Compound & Space group & Method & Result \\
\hline
RbPdPaS$_{3}$ & Cmcm & r2SCAN+rVV10 & principal component of the electric field gradient at the rubidium site 2.89 ×10²¹ V/m²; asymmetry parameter of the electric field gradient at Rb 0.66; Rb NQCC (absolute value) 9.32 MHz; position of the highest-frequency peak in the rubidium NQR spectrum 4.98 MHz \\
YFeC$_{2}$ & Cc & DFT (r2SCAN) & principal component of the electric field gradient at the yttrium site -2.28 ×10²¹ V/m²; asymmetry parameter of the electric field gradient at Y 0.77; principal component of the electric field gradient at the iron site 9.30 ×10²¹ V/m²; asymmetry parameter of the electric field gradient at Fe 0.74 \\
Li$_{3}$Sr$_{2}$NbN$_{4}$ & Pnnm & DFT (r2SCAN) & principal component of the electric field gradient at the niobium site 6.48 ×10²¹ V/m²; asymmetry parameter of the electric field gradient at Nb 0.03; Nb NQCC (absolute value) 50.1 MHz; position of the highest-frequency peak in the niobium NQR spectrum 8.36 MHz \\
La$_{3}$AuAl$_{3}$Sn$_{2}$ & P$\bar{6}$2m & DFT (r2SCAN) & principal component of the electric field gradient at the lanthanum site 4.06 ×10²¹ V/m²; asymmetry parameter of the electric field gradient at La 0.72; La NQCC (absolute value) 20.2 MHz; position of the highest-frequency peak in the lanthanum NQR spectrum 4.10 MHz; principal component of the electric field gradient at the aluminum site 1.12 ×10²¹ V/m²; asymmetry parameter of the electric field gradient at Al 0.09 \\
CuNiS$_{2}$ & Cmc2$_{1}$ & DFT (r2SCAN) & principal component of the electric field gradient at the copper site 9.05 ×10²¹ V/m²; asymmetry parameter of the electric field gradient at Cu 0.14; Cu NQCC (absolute value) 48.1 MHz; position of the highest-frequency peak in the copper NQR spectrum 24.2 MHz; principal component of the electric field gradient at the nickel site -1.61 ×10²¹ V/m²; asymmetry parameter of the electric field gradient at Ni 0.56 \\
BaPd$_{6}$Si$_{4}$ & P$\bar{6}$m2 & DFT (r2SCAN) & principal component of the electric field gradient at the barium site -0.89 ×10²¹ V/m²; asymmetry parameter of the electric field gradient at Ba 0.00; Ba NQCC (absolute value) 5.07 MHz; position of the highest-frequency peak in the barium NQR spectrum 2.54 MHz \\
LaB3O6 & C2/c & DFT (r2SCAN) & principal component of the electric field gradient at the lanthanum site -11.4 ×10²¹ V/m²; asymmetry parameter of the electric field gradient at La 0.69; La NQCC (absolute value) 56.8 MHz; position of the highest-frequency peak in the lanthanum NQR spectrum 11.6 MHz \\
C8H6BrIN2O3 & P-1 & r2SCAN+rVV10 & principal component of the electric field gradient at the iodine site 116 ×10²¹ V/m²; asymmetry parameter of the electric field gradient at I 0.13; I NQCC (absolute value) 1937 MHz; position of the highest-frequency peak in the iodine NQR spectrum 579 MHz; principal component of the electric field gradient at the bromine site 82.9 ×10²¹ V/m²; asymmetry parameter of the electric field gradient at Br 0.18 \\
TlGdSiS$_{4}$ & P2$_{1}$ & r2SCAN+rVV10 & principal component of the electric field gradient at the thallium site 6.97 ×10²¹ V/m²; asymmetry parameter of the electric field gradient at Tl 0.48; principal component of the electric field gradient at the gadolinium site -7.30 ×10²¹ V/m²; asymmetry parameter of the electric field gradient at Gd 0.97; Gd NQCC (absolute value) 224 MHz; position of the highest-frequency peak in the gadolinium NQR spectrum 129 MHz \\
C$_{6}$H$_{12}$Cl$_{6}$N$_{8}$O$_{2}$P$_{6}$ & P$\bar{1}$ & r2SCAN+rVV10 & principal component of the electric field gradient at the oxygen site 15.4 ×10²¹ V/m²; asymmetry parameter of the electric field gradient at O 0.61; O NQCC (absolute value) 9.55 MHz; position of the highest-frequency peak in the oxygen NQR spectrum 2.70 MHz \\
Y$_{8}$Sn$_{3}$BiTe$_{4}$ & R$\bar{3}$m & r2SCAN+rVV10 & principal component of the electric field gradient at the tin site 1.37 ×10²¹ V/m²; asymmetry parameter of the electric field gradient at Sn 0.07; principal component of the electric field gradient at the bismuth site 4.34 ×10²¹ V/m²; asymmetry parameter of the electric field gradient at Bi 0.00; Bi NQCC (absolute value) 44.3 MHz; position of the highest-frequency peak in the bismuth NQR spectrum 7.39 MHz \\
Mg$_{6}$AgIn$_{5}$ & Cmmm & DFT (r2SCAN) & principal component of the electric field gradient at the silver site 1.30 ×10²¹ V/m²; asymmetry parameter of the electric field gradient at Ag 0.72 \\
LaSnGe & Cmcm & DFT (r2SCAN) & principal component of the electric field gradient at the lanthanum site -2.08 ×10²¹ V/m²; asymmetry parameter of the electric field gradient at La 0.07; La NQCC (absolute value) 10.4 MHz; position of the highest-frequency peak in the lanthanum NQR spectrum 2.22 MHz; principal component of the electric field gradient at the tin site -9.78 ×10²¹ V/m²; asymmetry parameter of the electric field gradient at Sn 0.10 \\
YMgScS4 & Imma & DFT (r2SCAN) & principal component of the electric field gradient at the yttrium site 1.36 ×10²¹ V/m²; asymmetry parameter of the electric field gradient at Y 0.25; principal component of the electric field gradient at the magnesium site 0.11 ×10²¹ V/m²; asymmetry parameter of the electric field gradient at Mg 0.30; Mg NQCC (absolute value) 0.527 MHz; position of the highest-frequency peak in the magnesium NQR spectrum 0.155 MHz \\
SrEu(CN$_{2}$)I$_{2}$ & Cm & DFT (r2SCAN) & principal component of the electric field gradient at the strontium site 3.09 ×10²¹ V/m²; asymmetry parameter of the electric field gradient at Sr 0.90; Sr NQCC (absolute value) 22.8 MHz; position of the highest-frequency peak in the strontium NQR spectrum 3.53 MHz; principal component of the electric field gradient at the europium site 7.84 ×10²¹ V/m²; asymmetry parameter of the electric field gradient at Eu 0.72 \\
CdBrCl & P3m1 & r2SCAN+rVV10 & principal component of the electric field gradient at the chlorine site -4.17 ×10²¹ V/m²; asymmetry parameter of the electric field gradient at Cl 0.00; Cl NQCC (absolute value) 8.24 MHz; position of the highest-frequency peak in the chlorine NQR spectrum 4.12 MHz \\